First-principles data

At the DFT-PBEsol level, orthorhombic WVC$_{2}$ [Amm2] shows an atomic volume of 9.7 A^3/atom.
According to DFT-r2SCAN, MgIn2SnN4 [Pmn21] has a compression modulus of 136 GPa.